First-principles data

According to DFT (r2SCAN), TiNi6Al5 (Immm) has a cell volume V (24 atoms) of 288.7 Å³.

According to PET-OMat-S (machine-learned potential), tetragonal TaMnNi2 (I4/mmm) has a cell volume of 100.6 Å³ and a number of atoms in the cell of 8.

According to PET-OMat-S (machine-learned potential), hexagonal MoN (molybdenum mononitride) (P63mc) has a unit-cell volume (Z = 2) of 47.22 Å³.

According to HISS, monoclinic Pd2In (C2/m) has a cell volume V (Z = 4) of 197.2 Å³.

At the PET-OMat-S (machine-learned potential) level, tetragonal Pt5SnP (P4/mmm) shows a volume of the unit cell (7 atoms) of 113.7 Å³ and a volume per atom of 16.24 Å³.

At the DFT (PBEsol) level, tetragonal ordered Sn0.0625Si0.4375Ge0.5 (P-4m2) shows a volume of the unit cell of 355.6 Å³ and a number of atoms in the cell of 16.

At the DFT (r2SCAN) level, trigonal BaRhPuO6 (P-31c) shows a volume of the unit cell of 285.8 Å³, a number of formula units Z of 2 and a volume per atom of 15.88 Å³.

According to PET-OMat-S (machine-learned potential), Sr2SbCl (P3m1) has a volume of the unit cell of 162.5 Å³, a number of formula units Z of 1 and a volume per atom of 40.62 Å³.

At the MACE-MPA-0+D3(BJ) (machine-learned potential) level, monoclinic HfZrTi2O8 (Cm) shows a unit-cell volume of 311.1 Å³ and a number of formula units Z of 2.

According to HSE06+D3, copper(I) bromide-IV has a volume of the conventional unit cell of 83.08 Å³ and a number of formula units Z of 2.

At the DFT (PBEsol) level, monoclinic TaW5 (C2/m) shows a unit-cell volume (12 atoms) of 191.4 Å³ and a volume per atom of 15.95 Å³.

At the DFT (PBEsol) level, HfIn3N4 (Pm-3m) shows a unit cell volume (Z = 1) of 101.3 Å³.

According to DFT (r2SCAN), hexagonal Zr2B2C (P63/mmc) has a conventional cell volume of 114.2 Å³ and a number of atoms in the cell of 10.

According to r2SCAN+rVV10, monoclinic Ag3VO4 (silver orthovanadate) (C2/c) has a volume of the conventional unit cell (Z = 4) of 450.6 Å³.

At the DFT (r2SCAN) level, BaCuF4 (R-3) shows a cell volume (hexagonal axes, 54 atoms) of 861.3 Å³.

According to r2SCAN+D4, K2Cu2SeS (C2/m) has a unit cell volume of 539.0 Å³, a number of formula units Z of 4 and a volume per atom of 22.46 Å³.

According to MACE-MPA-0+D3(BJ) (machine-learned potential), tetragonal LiLaO2 (P4/mmm) has a volume of the conventional unit cell (4 atoms) of 51.03 Å³.

According to DFT (r2SCAN), trigonal FeCoGa (P-3m1) has a cell volume of 71.76 Å³ and a number of formula units Z of 2.

According to DFT (r2SCAN), orthorhombic FeCo2Pd5 (Cmmm) has a cell volume of 222.2 Å³ and a number of atoms in the cell of 16.

At the r2SCAN+U+rVV10 level, monoclinic CsTlFe2Cl6 (C2/c) shows a conventional cell volume of 1202 Å³ and a number of formula units Z of 4.

According to PET-OMAD-S (machine-learned potential), In2Ga3AuSb6 (P3m1) has a unit cell volume of 365.6 Å³, a number of formula units Z of 1 and a volume per atom of 30.47 Å³.

At the PET-MAD-S 1.6 (machine-learned potential) level, monoclinic Sn3Ge2Si (Cm) shows a unit cell volume (Z = 2) of 339.4 Å³.

According to DFT (PBEsol), Sr2AgCu (R3m) has a cell volume (hexagonal axes, 12 atoms) of 390.9 Å³.

At the DFT (r2SCAN) level, orthorhombic BaNiIrAs2 (F222) shows a cell volume of 420.3 Å³ and a number of formula units Z of 4.